{"formula": "CoTeO3", "sg": "Pnma", "xc": "CHGNet 0.3.0 (machine-learned potential)", "remark": "not the ground state", "unit cell volume (Z = 4) [Å³]": 246.8}
{"formula": "ordered ZnS0.5Se0.5", "sg": "P-4m2, #115", "xc": "PBE+D3(BJ)", "cell volume V (4 atoms) [Å³]": 83.82}